{"compound": "Hf7Sr2O16", "space_group": "R-3", "method": "HSE06", "computed least direct gap [eV]": 6.34}